DFT results

Crystal; Symmetry; Theory; Result
LiMgAgTe2; I-4m2; PET-OMat-S (machine-learned potential); conventional cell volume (10 atoms) 281.6 Å³
GaMnSr2Se5; Cmc21, #36; r²SCAN+rVV10; "cell volume V 898.6 Å³; number of formula units Z 4"